Compound & Symmetry & Method & Result \\
\hline
CSi$_3$ & P3m1 & PET-OMAD-S (machine-learned potential) & volume of the unit cell 57.98 Å³; number of formula units Z 1; volume per atom 14.50 Å³ \\
Lu$_2$YAlO$_6$ & R32 & GGA-PBEsol & unit cell volume (hexagonal axes) 388.9 Å³; number of atoms in the cell 30; volume per atom 12.96 Å³ \\